Computed values

* La2Ni2Al3 (#12): r²SCAN unscreened Drude plasma energy 3.64 eV, lowest unscreened intraband plasma energy over electric-field directions 3.02 eV, energy of the lowest-lying plasmon 13.21 eV, LSPR quality factor −ε′/ε″ (λ = 633 nm) 0.00, solar-weighted absorptance of an optically thick sample 40 %, light transmittance τv of a 10 nm layer 24 %
* Ba3Ta2S7 (I4/mmm): r²SCAN+rVV10 unscreened Drude plasma energy 3.15 eV, lowest unscreened intraband plasma energy over electric-field directions 0.46 eV, energy of the lowest-lying plasmon 1.37 eV, spectral width of the transmission window above the plasmon 0.56 eV, solar-weighted absorptance of an optically thick sample 62 %, light transmittance τv of a 10 nm layer 74 %
* AgCuSn2S4 (#42): r²SCAN unscreened Drude plasma energy 2.88 eV, lowest unscreened intraband plasma energy over electric-field directions 0.94 eV, energy of the lowest-lying plasmon 16.37 eV, solar-weighted absorptance of an optically thick sample 64 %, width of the hyperbolic region 0.89 eV
* Ba5Al5Si (#187): r²SCAN unscreened Drude plasma energy 2.17 eV, lowest unscreened intraband plasma energy over electric-field directions 1.91 eV, energy of the lowest-lying plasmon 9.97 eV, solar-weighted absorptance of an optically thick sample 49 %, light transmittance τv of a 10 nm layer 28 %, width of the hyperbolic region 0.00 eV
* CaZrNi2 (P4/mmm): r²SCAN unscreened Drude plasma energy 4.38 eV, lowest unscreened intraband plasma energy over electric-field directions 3.49 eV, energy of the lowest-lying plasmon 12.44 eV, LSPR quality factor −ε′/ε″ (λ = 633 nm) 0.13, solar-weighted absorptance of an optically thick sample 42 %, light transmittance τv of a 10 nm layer 32 %
* W5Mo6Al (Immm): r²SCAN unscreened Drude plasma energy 4.19 eV, lowest unscreened intraband plasma energy over electric-field directions 3.69 eV, solar-weighted absorptance of an optically thick sample 37 %, light transmittance τv of a 10 nm layer 17 %, width of the hyperbolic region 0.00 eV, average imaginary part of the interband relative permittivity (800–2500 nm) 49
* CaMg2Cu3 (P63/mmc): r²SCAN unscreened Drude plasma energy 5.43 eV, lowest unscreened intraband plasma energy over electric-field directions 5.20 eV, energy of the lowest-lying plasmon 11.54 eV, LSPR quality factor −ε′/ε″ (λ = 633 nm) 1.8, solar-weighted absorptance of an optically thick sample 22 %, light transmittance τv of a 10 nm layer 41 %
* Li2CaAl2Ge2 (#166): r²SCAN unscreened Drude plasma energy 2.22 eV, lowest unscreened intraband plasma energy over electric-field directions 1.82 eV, energy of the lowest-lying plasmon 14.17 eV, threshold photon energy ħω_ib for interband absorption 0.81 eV, solar-weighted absorptance of an optically thick sample 53 %, light transmittance τv of a 10 nm layer 16 %
* LaVNiP2 (#119): r²SCAN unscreened Drude plasma energy 1.84 eV, lowest unscreened intraband plasma energy over electric-field directions 1.73 eV, energy of the lowest-lying plasmon 16.13 eV, solar-weighted absorptance of an optically thick sample 51 %, light transmittance τv of a 10 nm layer 29 %, width of the hyperbolic region 0.00 eV
* Sc5Sn (#65): r²SCAN unscreened Drude plasma energy 2.15 eV, lowest unscreened intraband plasma energy over electric-field directions 1.91 eV, energy of the lowest-lying plasmon 13.53 eV, LSPR quality factor −ε′/ε″ (λ = 633 nm) 0.10, solar-weighted absorptance of an optically thick sample 46 %, light transmittance τv of a 10 nm layer 34 %
* Ti2TaW (#74): r²SCAN unscreened Drude plasma energy 5.02 eV, lowest unscreened intraband plasma energy over electric-field directions 3.57 eV, energy of the lowest-lying plasmon 14.27 eV, LSPR quality factor −ε′/ε″ (λ = 633 nm) 0.11, solar-weighted absorptance of an optically thick sample 39 %, light transmittance τv of a 10 nm layer 26 %
* Zr6Cu7Zn16 (#225): r²SCAN unscreened Drude plasma energy 2.46 eV, energy of the lowest-lying plasmon 14.76 eV, LSPR quality factor −ε′/ε″ (λ = 633 nm) 0.20, solar-weighted absorptance of an optically thick sample 38 %, light transmittance τv of a 10 nm layer 23 %, average imaginary part of the interband relative permittivity (800–2500 nm) 50
* CrAl3 (#221): r²SCAN unscreened Drude plasma energy 5.50 eV, energy of the lowest-lying plasmon 17.03 eV, solar-weighted absorptance of an optically thick sample 39 %, light transmittance τv of a 10 nm layer 15 %, average imaginary part of the interband relative permittivity (800–2500 nm) 30
* Ni2PdSe4 (#227): r²SCAN unscreened Drude plasma energy 3.36 eV, energy of the lowest-lying plasmon 4.49 eV, spectral width of the transmission window above the plasmon 0.00 eV, LSPR quality factor −ε′/ε″ (λ = 633 nm) 0.32, solar-weighted absorptance of an optically thick sample 41 %, light transmittance τv of a 10 nm layer 31 %
* Mg5Pd4Sn (#123): r²SCAN unscreened Drude plasma energy 6.43 eV, lowest unscreened intraband plasma energy over electric-field directions 5.69 eV, energy of the lowest-lying plasmon 8.38 eV, LSPR quality factor −ε′/ε″ (λ = 633 nm) 1.4, solar-weighted absorptance of an optically thick sample 22 %, light transmittance τv of a 10 nm layer 33 %
* IrAgIn4 (#140): r²SCAN unscreened Drude plasma energy 4.83 eV, lowest unscreened intraband plasma energy over electric-field directions 4.06 eV, energy of the lowest-lying plasmon 12.09 eV, LSPR quality factor −ε′/ε″ (λ = 633 nm) 0.43, solar-weighted absorptance of an optically thick sample 35 %, light transmittance τv of a 10 nm layer 32 %
* Ti3Au2Ga (P4/mmm): r²SCAN unscreened Drude plasma energy 4.75 eV, lowest unscreened intraband plasma energy over electric-field directions 3.14 eV, energy of the lowest-lying plasmon 12.91 eV, solar-weighted absorptance of an optically thick sample 43 %, light transmittance τv of a 10 nm layer 26 %, width of the hyperbolic region 0.00 eV
* Ca2RhIrSi2 (#72): r²SCAN unscreened Drude plasma energy 3.20 eV, lowest unscreened intraband plasma energy over electric-field directions 3.05 eV, energy of the lowest-lying plasmon 16.61 eV, solar-weighted absorptance of an optically thick sample 51 %, light transmittance τv of a 10 nm layer 32 %, width of the hyperbolic region 0.00 eV
* Mg8RuZn2 (#12): r²SCAN unscreened Drude plasma energy 4.50 eV, lowest unscreened intraband plasma energy over electric-field directions 3.59 eV, energy of the lowest-lying plasmon 11.97 eV, LSPR quality factor −ε′/ε″ (λ = 633 nm) 0.57, solar-weighted absorptance of an optically thick sample 29 %, light transmittance τv of a 10 nm layer 18 %
* Y2RhAuIn4 (#38): r²SCAN unscreened Drude plasma energy 3.65 eV, lowest unscreened intraband plasma energy over electric-field directions 2.80 eV, energy of the lowest-lying plasmon 12.50 eV, LSPR quality factor −ε′/ε″ (λ = 633 nm) 0.08, solar-weighted absorptance of an optically thick sample 44 %, light transmittance τv of a 10 nm layer 25 %
* Mg6ZnGa2 (#12): r²SCAN unscreened Drude plasma energy 6.94 eV, lowest unscreened intraband plasma energy over electric-field directions 6.45 eV, energy of the lowest-lying plasmon 12.22 eV, LSPR quality factor −ε′/ε″ (λ = 633 nm) 1.6, solar-weighted absorptance of an optically thick sample 15 %, light transmittance τv of a 10 nm layer 15 %
* YSc3Pd4 (P4/mmm): r²SCAN unscreened Drude plasma energy 6.28 eV, energy of the lowest-lying plasmon 10.86 eV, LSPR quality factor −ε′/ε″ (λ = 633 nm) 0.88, solar-weighted absorptance of an optically thick sample 38 %, light transmittance τv of a 10 nm layer 55 %, width of the hyperbolic region 0.00 eV
* Rh2AlSi (#63): r²SCAN unscreened Drude plasma energy 4.94 eV, lowest unscreened intraband plasma energy over electric-field directions 3.69 eV, energy of the lowest-lying plasmon 21.89 eV, solar-weighted absorptance of an optically thick sample 48 %, light transmittance τv of a 10 nm layer 34 %, width of the hyperbolic region 0.00 eV
* Hf6RuAs2 (#189): r²SCAN unscreened Drude plasma energy 3.33 eV, lowest unscreened intraband plasma energy over electric-field directions 2.08 eV, energy of the lowest-lying plasmon 19.18 eV, LSPR quality factor −ε′/ε″ (λ = 633 nm) 0.05, solar-weighted absorptance of an optically thick sample 43 %, light transmittance τv of a 10 nm layer 23 %